DFT results

C<sub>16</sub>H<sub>28</sub>CuN<sub>4</sub>O<sub>14</sub> (P-1)
functional: r2SCAN+rVV10
effective electron mass in the b direction: 27 m0

FeCuTlSe<sub>2</sub> (I-4m2)
functional: DFT-r2SCAN
ab-plane effective electron mass: 1.4 m0
electron effective mass m<sub>e</sub>* along the c direction: 2.9 m0

C11H8O3 (P-1)
functional: r2SCAN+rVV10
m<sub>e</sub>* (10° from [011]): 2.5 m0
m<sub>e</sub>* at 26° from the (010) plane normal: 3.4 m0
electron mass 4° off the a-axis: 13 m0

C<sub>4</sub>H<sub>6</sub>MnN<sub>6</sub>O<sub>3</sub> (P2<sub>1</sub>/c)
functional: r2SCAN+rVV10
electron effective mass m<sub>e</sub>* along the c direction: 1.6 m0

NaRuO<sub>5</sub>As (C2/c)
functional: DFT-r2SCAN
electron effective mass m<sub>e</sub>* at 2° from c: 0.39 m0
m<sub>e</sub>* (2° from a*): 2.5 m0
effective electron mass in the b direction: 3.6 m0

CuMgPdO4 (Imma)
functional: DFT-r2SCAN
electron effective mass m<sub>e</sub>* along the c direction: 0.51 m0
electron m* (∥ a): 0.65 m0
effective electron mass in the b direction: 0.82 m0

PtNa<sub>2</sub>Te<sub>2</sub> (Cmc2<sub>1</sub>)
functional: r2SCAN+rVV10
electron m* (∥ a): 0.21 m0
electron effective mass m<sub>e</sub>* along the c direction: 1.2 m0
effective electron mass in the b direction: 4.0 m0

GaNaH<sub>3</sub> (P2<sub>1</sub>/c)
functional: DFT-r2SCAN
electron mass 7° off the a-axis: 0.52 m0
effective electron mass in the b direction: 0.65 m0
electron effective mass at 7° from c*: 4.8 m0

MnPbSr<sub>2</sub>Br<sub>8</sub> (P2/m)
functional: r2SCAN+U+rVV10
effective electron mass in the b direction: 0.53 m0
electron effective mass m<sub>e</sub>* at 2° from c: 1.7 m0
m<sub>e</sub>* (2° from a*): 17 m0

Al<sub>5</sub>LiSe<sub>8</sub> (P-42m)
functional: r2SCAN+rVV10
ab-plane effective electron mass: 0.33 m0
electron effective mass m<sub>e</sub>* along the c direction: 1.1 m0

PtSrBr<sub>6</sub> (C2/c)
functional: r2SCAN+rVV10
effective electron mass in the b direction: 0.92 m0
electron effective mass m<sub>e</sub>* along the c direction: 1.1 m0
electron effective mass perpendicular to the bc plane: 16 m0

HfLi<sub>2</sub>I<sub>6</sub> (R-3)
functional: r2SCAN+rVV10
ab-plane effective electron mass: 1.6 m0
electron effective mass m<sub>e</sub>* along the c direction: 8.4 m0

ordered CaBr<sub>0.5</sub>Cl<sub>1.5</sub> (R-3m)
functional: r2SCAN+rVV10
ab-plane effective electron mass: 0.86 m0
electron effective mass m<sub>e</sub>* along the c direction: 0.88 m0